Computed values

crystal & symmetry & method & daylight through a 10 nm film [%] & width of hyperbolic range [eV] & mean interband ε2 from 800 to 2500 nm \\
\hline
F3Zn & R-3c & DFT (r2SCAN) & 68 & 0.00 & 11 \\
AuMgYb & Pnma & DFT (r2SCAN) & 26 & 0.00 & 50 \\
N4YZr3 & Cmmm & DFT (r2SCAN) & 81 & 0.00 & 7.5 \\
CaSe3Y2 & P-3m1 & DFT (r2SCAN) & 78 & 0.69 & 13 \\